{"formula": "Al4Si", "sg": "I4/m", "case": "interstitial H", "xc": "r2SCAN meta-GGA", "remark": "in a cell of 10 atoms", "binding energy of one added H atom [eV]": -0.80, "volume that one added H atom takes up [Å³]": 5.9}